Computed values

1. K4SnO4 (P-1), (101) surface, ending in K over K and O, from the bulk band edges: r²SCAN surface electron affinity 0.55 eV
2. monoclinic C<sub>14</sub>H<sub>9</sub>CuNO<sub>5</sub> (100) surface (P2<sub>1</sub>, No. 4), terminated by H (out of C<sub>3</sub>H<sub>3</sub>), with H (out of CH), 2 C (out of C<sub>3</sub>H<sub>2</sub>), H, CH<sub>2</sub> (out of C<sub>3</sub>H<sub>2</sub>), N, C, C (out of CH), C<sub>3</sub>H<sub>2</sub> (out of C<sub>3</sub>H<sub>3</sub>) and C beneath, from the bulk band edges: r²SCAN+rVV10 surface electron affinity 2.45 eV
3. monoclinic BiGaSe<sub>3</sub> (010) surface (P2<sub>1</sub>/m, No. 11), t<sub>film</sub> = 7.8 Å: r²SCAN (remark: doubtful: the cells may differ in a second way, such as a distortion that only some of them made, so their differences needn't come from the stated change) surface electron affinity 3.91 eV
4. tetragonal NaHgPS<sub>4</sub> (100) surface (I-4, No. 82), t<sub>film</sub> = 12.7 Å: GGA-PBEsol (remark: doubtful: the cells may differ in a second way, such as a distortion that only some of them made, so their differences needn't come from the stated change) surface electron affinity 3.35 eV
5. tetragonal Al<sub>3</sub>AsSb<sub>2</sub> (100) surface (I-4m2, No. 119), t<sub>film</sub> = 10.6 Å: PBEsol+D3 surface electron affinity 4.43 eV
6. TlH2PO4 (P21/c), (100) surface, ending in half a plane of H over O, from the bulk band edges: r²SCAN surface electron affinity 2.63 eV
7. monoclinic CsUVO<sub>6</sub> (021) surface (P2<sub>1</sub>/c, No. 14), terminated by half a plane of O, with Cs beneath, from the bulk band edges: r²SCAN surface electron affinity 3.93 eV
8. monoclinic BeHg<sub>5</sub>Te<sub>6</sub> (010) surface (Cm, No. 8), t<sub>film</sub> = 20.2 Å: LDA surface electron affinity 4.76 eV
9. orthorhombic SrSc<sub>2</sub>S<sub>4</sub> (101) surface (Pnma, No. 62), S-terminated, with ScS, S and S beneath, from the bulk band edges: HSE surface electron affinity 4.49 eV
10. C40H26K2O8 (C2/c), (100) surface, ending in half a plane of KH over O, from the bulk band edges: HSE surface electron affinity 1.38 eV
11. monoclinic MnV<sub>2</sub>O<sub>6</sub> (100) surface (C2/c, No. 15), O-terminated, with O, V and O beneath, from the bulk band edges: HSE surface electron affinity 5.92 eV
12. triclinic FeVMoO<sub>7</sub> (010) surface (P-1, No. 2), O-terminated, with FeO<sub>4</sub> beneath, from the bulk band edges: HSE surface electron affinity 4.91 eV
13. triclinic LaAg(SeO<sub>4</sub>)<sub>2</sub> (01-1) surface (P-1, No. 2), O-terminated, with half a plane of O, LaSe and O beneath, from the bulk band edges: HSE surface electron affinity 3.28 eV
14. Sc2CF2 (R-3m), (0001) surface, ending in F over Sc, from the bulk band edges: r²SCAN+rVV10 surface electron affinity 3.77 eV
15. CuGaSeS (Cc), (110) surface, ending in Se over Ga, from the bulk band edges: r²SCAN surface electron affinity 4.25 eV
16. monoclinic Li<sub>2</sub>Nb<sub>4</sub>O<sub>11</sub> (010) surface (C2/m, No. 12), Li<sub>2</sub>Nb<sub>4</sub>O<sub>11</sub>-terminated, with Li<sub>2</sub>Nb<sub>4</sub>O<sub>11</sub> beneath, from the bulk band edges: r²SCAN+rVV10 surface electron affinity 4.13 eV